{"formula": "cubic Sc3InN (111) grown on tetragonal Ti2N (210)", "xc": "r²SCAN+rVV10", "work per unit area to separate the interface into two free surfaces [J/m²]": 3.49, "shortest distance across the interface [Å]": 1.99, "contact potential difference Φ(Sc3InN) − Φ(Ti2N) [eV]": 0.563}